Calculated properties

We ran r2SCAN+rVV10 on In(101)/IrSi(010) and found that its reversible work per unit area to separate the interface into two free surfaces is 2.29 J/m², its work of adhesion Wad (at most 2γ_metal) is 1.03 J/m², its wetting angle is 0 ° and its equilibrium interface separation deq is 2.09 Å.
We ran r2SCAN+rVV10 on Ca(111)/VB(101) and found that its reversible work per unit area to separate the interface into two free surfaces is 2.27 J/m², its work of adhesion Wad (at most 2γ_metal) is 1.12 J/m², its wetting angle is 0 ° and its equilibrium interface separation deq is 2.13 Å.
When ZrSe3(001) covered by Ti5Si3(10-11) is calculated with r2SCAN+rVV10 (remark: this method failed a lab check: work of separation), the work per unit area to separate the interface into two free surfaces is 2.62 J/m².
When SrMg2As2(0001) covered by Bi2OS2(001) is calculated with r2SCAN+rVV10, the work per unit area to separate the interface into two free surfaces is 0.63 J/m² and the minimum interfacial distance is 2.59 Å.
When CuAu(101)/polar orthorhombic hafnia-type HfO2(210) is calculated with r2SCAN+rVV10 (remark: this method failed a lab check: a work of adhesion's change between two substrates), the reversible work per unit area to separate the interface into two free surfaces is 1.05 J/m², the work of adhesion Wad (at most 2γ_metal) is 1.05 J/m² and the wetting angle is 104 °.
When Ag2ZnSiS4(010) covered by CeO2(111) is calculated with r2SCAN+rVV10, the work per unit area to separate the interface into two free surfaces is 0.792 J/m², the minimum interfacial distance is 1.94 Å and the interface dipole is -1.03 eV.
When ScAlN2(100) [wurtzite (11-20)] covered by PtGe(001) is calculated with r2SCAN+rVV10 (remark: this method failed a lab check: work of separation), the work per unit area to separate the interface into two free surfaces is 1.97 J/m².
When orthorhombic perovskite BaTiO3(100) covered by CsF(100) is calculated with r2SCAN+rVV10, the work per unit area to separate the interface into two free surfaces is 1.65 J/m², the minimum interfacial distance is 2.05 Å and the interface dipole is -3.00 eV.
We ran r2SCAN+rVV10 on TiSi2(111) [Fddd] covered by Ag3Sn(100) and found that its work per unit area to separate the interface into two free surfaces is 1.28 J/m², its minimum interfacial distance is 2.48 Å and its Φ(Ag3Sn) − Φ(TiSi2) is -0.0281 eV.
We ran r2SCAN+rVV10 on ZnAl2Te4(100) covered by LaOCl(001) and found that its work per unit area to separate the interface into two free surfaces is 0.19 J/m², its minimum interfacial distance is 3.66 Å and its interface dipole is 0.53 eV.
When AlP(110) covered by monoclinic MoO2(010) is calculated with r2SCAN+rVV10 (remark: this method failed a lab check: work of separation), the work per unit area to separate the interface into two free surfaces is 1.45 J/m².
When P63/mmc NbSe2(0001) on Pnma CuSbS2(001) is calculated with r2SCAN+rVV10 (remark: this method failed a lab check: work of separation), the work per unit area to separate the interface into two free surfaces is 0.39 J/m².